compound & symmetry & functional & volume of the unit cell (hexagonal axes, 12 atoms) [Å³] \\
\hline
NaYbS2 & R-3m & r2SCAN+rVV10 & 259.2 \\